{"formula": "mercury iron fluoride HgFeF6", "sg": "P-1", "xc": "r²SCAN", "volume of the conventional unit cell [Å³]": 111.8, "number of formula units Z": 1, "volume per atom [Å³]": 13.97}